Calculated properties

r2SCAN+rVV10 predicts that Ba₂Mg₄Mn₂Rh₃Pd₄ (Cm) has an exfoliation energy per unit area of 36.1 meV Å⁻² and an exfoliation energy without dispersion correction of 26.7 meV Å⁻².
r2SCAN+rVV10 predicts that BaRe₂O₈ (barium perrhenate) (P-3m1) has an exfoliation energy per unit area of 24.9 meV Å⁻², an exfoliation energy of 90 meV/atom and a monolayer ionization potential of 8.96 eV.
r2SCAN+rVV10 gives BaSrNiGe (R3m) an exfoliation energy per unit area of 38.4 meV Å⁻², an exfoliation energy of 150 meV/atom, a vacuum level shift ΔE_vac across the layer of 0.06 eV, a geometric thickness of one layer (without vdW radii) of 3.93 Å and a layer strain upon isolation from the bulk of 1.9 %.
r2SCAN+rVV10 predicts that PtSiBi (R-3m) has an exfoliation energy per unit area of 42.6 meV Å⁻², an exfoliation energy of 99 meV/atom, a monolayer DOS at EF of 0.30 per eV per atom, a monolayer work function of 4.03 eV and a geometric thickness of one layer (without vdW radii) of 6.50 Å.
r2SCAN+rVV10 predicts that MnS₅F (P1) has an exfoliation energy per unit area of 26.8 meV Å⁻², an exfoliation energy of 72 meV/atom, a monolayer DOS at EF of 0.17 per eV per atom, an energy overlap between the valence and conduction bands of a single layer of 0.11 eV and a vacuum level shift ΔE_vac across the layer of 2.04 eV.
r2SCAN+rVV10 gives GaSe (P63/mmc) an exfoliation energy per unit area of 15.0 meV Å⁻², an exfoliation energy of 46 meV/atom, a monolayer ionization potential of 6.07 eV and a monolayer electron affinity χ of 3.52 eV.
r2SCAN+rVV10 predicts that ZnGeSe₂ (P3m1) has an exfoliation energy per unit area of 59.2 meV Å⁻², an exfoliation energy of 201 meV/atom, a rigid-layer exfoliation energy of 73.1 meV Å⁻², a vacuum level shift ΔE_vac across the layer of 2.50 eV and a geometric thickness of one layer (without vdW radii) of 4.73 Å.
r2SCAN+rVV10 gives RbLiGe (C2/m) an exfoliation energy per unit area of 18.0 meV Å⁻², an exfoliation energy of 54 meV/atom, a monolayer DOS at EF of 0.32 per eV per atom, a monolayer work function of 2.32 eV and a geometric thickness of one layer (without vdW radii) of 6.89 Å.